DFT results

| Formula | Space group | Theory | Remark | Top optical phonon [cm⁻¹] |
|---|---|---|---|---|
| Ta4ReWTiMn | Pmm2 | PET-OMat-S (machine-learned potential) | without LO-TO splitting | 252 |